DFT results

At the PBE+U level, trirutile CrF6Li2 shows a cell volume (Z = 2) of 195.5 Å³.
According to DFT (PBE), tetragonal dysprosium oxide telluride (Dy2O2Te) (No. 139) (remark: doubtful: the run may have ended in a false, metastable or unconverged electronic or spin state) has a cell volume (10 atoms) of 198.2 Å³ and a volume per atom of 19.82 Å³.
At the DFT (r2SCAN) level, monoclinic Cd2Se3TeZn2 (No. 6) shows a conventional cell volume (8 atoms) of 217.4 Å³ and a volume per atom of 27.17 Å³.
According to DFT (r2SCAN), Cs2Au (Cmcm) has a unit cell volume of 836.6 Å³ and a number of atoms in the cell of 12.
According to PET-OMat-S (machine-learned potential), monoclinic Ag3CoCu2In6 (No. 10) has a volume of the conventional unit cell (Z = 1) of 251.9 Å³.
At the PET-MAD-S 1.6 (machine-learned potential) level, FeB-type HfSi (Pnma) shows a unit-cell volume (8 atoms) of 135.5 Å³.
According to hybrid DFT (HSE06), monoclinic B3HgLiO6 (No. 14) has a cell volume V of 514.4 Å³ and a number of formula units Z of 4.
According to GFN1-xTB (tight binding), orthorhombic Al6AsP4Sb (No. 21) has a unit cell volume (24 atoms) of 526.5 Å³ and a volume per atom of 21.94 Å³.
At the r2SCAN+U+rVV10 level, Sn2VO6 (Pnnm) shows a unit cell volume (Z = 2) of 202.3 Å³.
According to PET-OMat-S (machine-learned potential), MnFe2Ni5 (Cmmm) has a unit cell volume of 180.3 Å³ and a number of atoms in the cell of 16.
According to DFT (r2SCAN), monoclinic Al5IrTa2 (No. 12) has a cell volume (Z = 2) of 251.9 Å³ and a volume per atom of 15.75 Å³.
According to DFT (r2SCAN), rhombohedral AlAs4Ga2In (No. 160) has a cell volume (hexagonal axes) of 1161 Å³ and a number of formula units Z of 6.
At the optB88-vdW level, Sn3SiGe4 (P3m1) shows a volume of the unit cell of 226.8 Å³, a number of formula units Z of 1 and a volume per atom of 28.35 Å³.
At the DFT (PBEsol) level, rhombohedral Ge5SSe3Te (No. 160) (remark: doubtful: it relaxed to a cell whose proportions differ from the given one's by over 8%) shows a volume of the conventional unit cell (hexagonal axes) of 665.3 Å³ and a number of formula units Z of 3.
According to PET-OMAD-S (machine-learned potential), B11 AgZr has a volume of the conventional unit cell (4 atoms) of 77.43 Å³.
According to PET-OMAD-S (machine-learned potential), trigonal NbTa2 (No. 164) has a unit cell volume of 52.94 Å³ and a number of formula units Z of 1.
According to SevenNet-0 (machine-learned potential), tetragonal Al2PSb (No. 115) has a unit cell volume (4 atoms) of 99.08 Å³.
According to DFT (r2SCAN), orthorhombic Mg2S2SeZn (No. 36) has a unit-cell volume (24 atoms) of 545.0 Å³ and a volume per atom of 22.71 Å³.
At the SOGGA level, Sc2In2AlN5 (R-3m) shows a conventional cell volume (hexagonal axes) of 333.1 Å³, a number of formula units Z of 3 and a volume per atom of 11.10 Å³.
At the DFT (r2SCAN) level, monoclinic AuBaCuF6 (No. 5) shows a unit cell volume of 285.3 Å³ and a number of formula units Z of 2.
At the PBE+D3(BJ) level, orthorhombic CdFH3Hg (No. 38) shows a conventional cell volume of 169.3 Å³, a number of formula units Z of 2 and a volume per atom of 14.11 Å³.
At the hybrid DFT (HSE06) level, monoclinic As2O9Sr5 (No. 4) shows a unit cell volume (Z = 4) of 1100 Å³ and a volume per atom of 17.18 Å³.
At the DFT (PBEsol) level, orthorhombic C3Ge3Si4Sn2 (No. 25) shows a unit-cell volume (Z = 1) of 205.7 Å³ and a volume per atom of 17.14 Å³.
At the DFT (PBEsol) level, tetragonal AlCoPtTi (No. 93) shows a unit-cell volume (Z = 4) of 216.6 Å³.